Mg4SeTe3 (space group Cmmm) | DFT (r2SCAN) | volume of the unit cell (16 atoms): 397.9 Å³
InGa3AlAs5 (space group R3m) | GFN1-xTB (tight binding) | volume of the unit cell (hexagonal axes, 30 atoms): 712.8 Å³
zinc-blende GaN (space group F-43m) | DFT (PBEsol) | volume of the unit cell (Z = 4): 91.02 Å³
Hf₃Sc₅N₈ (space group #166) | DFT (r2SCAN) | volume of the unit cell (hexagonal axes, 48 atoms): 548.2 Å³
Ga3AlO3 (space group P63/mmc) | DFT (r2SCAN) | volume of the unit cell: 166.0 Å³ | number of atoms in the cell: 14
Zn₄MgO₅ (space group #82) | rigid-ion Morse (force field) | volume of the unit cell: 234.9 Å³ | number of formula units Z: 2
CSi₃ (space group #156) | GFN1-xTB (tight binding) | volume of the unit cell: 65.14 Å³ | number of formula units Z: 1
AuLi₂Cl₃ (space group #13) | r2SCANh | volume of the unit cell (Z = 2): 233.9 Å³